HfTa2Fe3 (P4/mmm) / HSE06 / magnetic moment 3.73 μB per formula unit
orthorhombic HoPtGe (Pnma, no. 62) / r2SCAN (remark: 4f moments left out) / magnetic moment 0.00 μB per formula unit